First-principles data

HSE06 predicts that olivine-type CaMnGeO4 has an electronic contribution to the dielectric constant of 3.12, a refractive index (RI) of 1.77, a birefringence of 0.094, a normal-incidence reflectance below the band gap of 0.077 and an electronic polarizability volume of 9.33 Å³ per formula unit. r²SCAN predicts that Y3Ru2Si3 (Cmcm) has a heat of formation of -0.91 eV per atom. HSE06 gives Fr3V3O8 (#164) a calculated Eg^dir of 2.65 eV and a calculated energy gap including spin-orbit interaction of 2.59 eV. As measured, LiBr (Fm-3m) has a band gap of 7.9 eV. PBE0 gives rocksalt lithium bromide (#225) (on the r2SCAN structure) a calculated Eg of 6.90 eV. r2SCAN+U gives K2NaPu3O12 (#166) a magnitude of the spin contribution to the plutonium magnetic moment in the presence of SOC of 0.99 μB and a net spin magnetic moment including spin–orbit interaction of 0.97 μB per formula unit. r2SCAN with spin–orbit coupling gives germanium selenide (#166) (remark: The undoped crystal's own electrons and holes change the coefficient by 10 μV/K or more up to 10¹⁹ per cm³ at 300 K, up to 10²⁰ at 600 K and up to 10²⁰ at 900 K, and the second set's often at heavier doping and lower temperature too. Those values, of which some even have their sign reversed, hang on the gap, and on giving electrons and holes the same relaxation time. r2SCAN usually makes a gap too narrow. HSE06 gives these bands a gap of 0.23 eV) an undoped Seebeck coefficient α at 300 K (scattering rate ∝ DOS) of -10 μV K⁻¹, an undoped Seebeck coefficient α at 600 K (scattering rate ∝ DOS) of 21 μV K⁻¹ and an undoped Seebeck coefficient α at 900 K (scattering rate ∝ DOS) of 36 μV K⁻¹. When BP (F-43m) is measured, the refractive index is 3.34 (at 458 nm, 298 K, Brewster angle). r²SCAN predicts that wurtzite BP (P63mc) (remark: doubtful) has a static refractive index n(0) averaged over directions of 2.946. r2SCAN+rVV10 predicts that FrAuNpTe3 (#63) has an energy above the ground-state hull of 0.0 meV per atom, a density of 8.03 g/cc and an energy of formation including the spin-orbit interaction of -0.980 eV per atom. r2SCAN+U+rVV10 gives Mn5SnO12 (C2/m) an average Bader volume per Mn atom of 7.0 Å3, an average Bader volume per Sn atom of 9.8 Å3 and an average Bader volume per O atom of 12.5 Å3. PBEsol predicts that ordered AgGaS1.5Te0.5 (#5) (+0.75% biaxial strain in the (010) plane) has a lowest zone-centre optic mode frequency (negative when imaginary) of 23.52 cm⁻¹. r2SCAN+rVV10 gives amorphous zirconium aluminum tantalum oxide (Zr0.37Al0.34Ta0.29O1.975) (remark: a learned potential made the glass; this method failed its lab check; its conductivities tend to be low) a thermal conductivity at 600 K from Allen-Feldman theory of 1.07 W/mK. r2SCAN+rVV10 shifted to the HSE06 gap predicts that Ba2GeTe2Se2 (P21/m) has a zero-frequency electronic refractive index of 2.56, an electronic contribution to the dielectric constant of 6.54, a 589 nm refractive index of 2.92, a long-wavelength birefringence of 0.179, a birefringence value (Δn) at λ = 589 nm of 0.466 and an absorption threshold for vertical transitions at α = 1 μm⁻¹ of 2.07 eV.